{"compound": "Ga₂ZnTe₂Se₂", "space_group": "C2, no. 5", "method": "PBEsol", "remark": "doubtful", "static k value": 12.6}
{"compound": "Rb₃SeO₄H", "space_group": "P-43m, no. 215", "method": "LDA", "static k value": 5.7}
{"compound": "Al₂B₄N₅As", "space_group": "R3, no. 146", "method": "PBEsol", "static k value": 10.1}
{"compound": "In₂SSe₂", "space_group": "Imm2, no. 44", "method": "PBEsol", "remark": "doubtful", "static k value": 13.1}
{"compound": "wurtzite MgSe", "space_group": "P63mc", "system": "+1.5% biaxial strain in the (11-20) plane", "method": "PBEsol", "static k value": 7.4}
{"compound": "AgGaSe2", "space_group": "P42/m", "method": "PBEsol", "static k value": 6.8, "expt.": "AgGaSe2 (I-42d): static permittivity = 10.5 (single crystal, along a, unclamped)"}
{"compound": "Ca₂SrTe₃", "space_group": "Immm, no. 71", "method": "r2SCAN and r2SCAN+rVV10", "static k value": 11.1}
{"compound": "BaSnF6", "space_group": "Fm-3m", "system": "-1.6% biaxial strain in the (001) plane", "method": "PBEsol", "static k value": 4.9}